{"formula": "Ba4Mo2TcO12", "sg": "R-3m, #166", "xc": "r2SCAN+U", "elastic shear modulus [GPa]": 61, "Young's modulus E [GPa]": 156}
{"formula": "FeCuSn4", "sg": "I4/mcm", "xc": "r²SCAN", "E_form [eV/atom]": 0.18}
{"formula": "TiTaCoSi2", "sg": "I-4m2, #119", "xc": "GGA-PBEsol", "cell volume per atom [Å^3/atom]": 14.9}
{"formula": "Nb2V3Ru", "sg": "R-3m, #166", "xc": "r²SCAN", "Vzz at the Nb nucleus [×10²¹ V/m²]": -2.99, "Nb-site field-gradient asymmetry parameter": 0.00, "magnitude of the Nb quadrupole coupling constant [MHz]": 23.1, "highest zero-field quadrupole resonance frequency of the Nb nuclei [MHz]": 3.85, "Vzz at the V nucleus [×10²¹ V/m²]": 1.32, "V-site field-gradient asymmetry parameter": 0.26}